## barium monoferrite (BaFe2O4) in No. 40
r2SCAN+U results
cell volume V: 456.1 Å³
number of formula units Z: 4
volume per atom: 16.29 Å³

## C2N2O in No. 64
LDA results
cell volume V (40 atoms): 617.9 Å³

## GaAlZnLaGe in No. 99
PBEsol results
cell volume V (20 atoms): 390.8 Å³

## Pt3Ni2La in No. 65
PBE results
cell volume V: 207.3 Å³
number of atoms in the cell: 12